Q: What does strained cells' levels (r2SCAN, without spin-orbit coupling) give for HgZn3S4 (Pmn21)?
A: The holes' deformation potential is 2.1 eV.

Task: estimate the strained cells' levels (r2SCAN, without spin-orbit coupling) result for BaCaSn (No. 62).
Answer: holes' deformation potential 2.6 eV

Q: What does strained cells' levels (r2SCAN, without spin-orbit coupling) give for Y₃Au₃BiSb₃ (No. 161) (temperature: 300, bands: hse06, carriers: holes, doping: 19)?
A: The holes' deformation potential is 1.4 eV.

Task: estimate the strained cells' levels (r2SCAN, without spin-orbit coupling) result for PoSe₂ (No. 164) (temperature: 600, bands: hse06, carriers: holes, doping: 19).
Answer: holes' deformation potential 3.0 eV

Task: estimate the strained cells' levels (r2SCAN, without spin-orbit coupling) result for Ag₂GaBS₄ (No. 82).
Answer: holes' deformation potential 2.1 eV